Calculated properties

| Formula | Space group | Theory | Unit-cell volume (Z = 4) [Å³] |
|---|---|---|---|
| orthorhombic SrYAuSe2S | Cmcm | DFT (r2SCAN) | 584.9 |